Simulation summary

## tetrafluorosilane (SiF4) [C2/c]
HSE06+D3 results
remark: doubtful: two programs disagree under rVV10
cell volume: 301.1 Å³
number of formula units Z: 4

## Na2LiNi3O8 [R-3m]
r2SCAN+U results
unit cell volume (hexagonal axes): 442.3 Å³
number of formula units Z: 3